First-principles data

Calculations on Rb2NaTaSe4 (Fddd) with r2SCAN+rVV10 yield a magnitude of e²qQ/h at the Na site of 3.02 MHz, a highest Na NQR frequency of 1.52 MHz, a Vzz at the Ta nucleus of 1.06 ×10²¹ V/m², a ηQ(Ta) of 0.76, a magnitude of e²qQ/h at the Ta site of 81.1 MHz and a highest Ta NQR frequency of 16.3 MHz.
With r2SCAN+U+rVV10, we obtain for CrNbI6 (Cm) a hull distance of 58 meV atom⁻¹, a crystal density of 5.17 g/cm3 and an E_form (SOC) of -0.527 eV per atom.
Calculations on Sr2CrF8 (C2/m) with r2SCAN+U yield a number of electrons in occupied 3d states per Cr atom of 3.6, a centre of gravity of the occupied Cr 3d states with respect to the top of the valence band of -3.40 eV, a number of electrons in occupied 2p states per F atom of 5.6 and a centre of gravity of the occupied F 2p states with respect to the top of the valence band of -2.58 eV.
Calculations on α-Co2Si(100) on orthorhombic TaVO5(100) with r2SCAN+rVV10 with HSE06 band edges (remark: this method failed a lab check: a barrier's change between two metals on one substrate) yield a φBn of 0.17 eV and a φBp of 3.32 eV.
Calculations on electrons in Ag3TaTe4 (P-43m) with HSE06+SOC yield a S (300 K, doping 1e+18 cm⁻³) of -626 uV/K, a S (300 K, doping 1e+19 cm⁻³) of -428 uV/K, a S (300 K, doping 1e+20 cm⁻³) of -234 uV/K and a S (300 K, doping 1e+21 cm⁻³) of -67 uV/K.
Calculations on ZnRh3O6 (Cmmm) with r²SCAN yield an optical absorption per unit volume of a small spherical particle in water between 400 and 700 nm of 12 μm²/μm³ and an optical absorption per unit volume of a small spherical particle in water between 700 and 1350 nm of 13 μm²/μm³.
With HSE, we obtain for HgPb3Se3Te (R3m) a volume of 32.4 Å³ per atom.
Calculations on K4SnSb2F14 (P-1) with r²SCAN yield a B/G of 2.12, a longitudinal sound velocity of 3.44 km/s, a vt of 1.85 km/s, a Debye sound velocity vD of 2.07 km/s, a Debye temperature (ΘD) of 243 K and an amorphous limit of the lattice thermal conductivity of 0.62 W m-1 K-1.